Calculated properties

Crystal, Space group, Method, Line resistivity at 8 nm linewidth and 300 K (square cross-section) [μΩ·cm]
Ni2N (nickel nitride), "P4/mmm, tetragonal", GGA-PBEsol, 36.7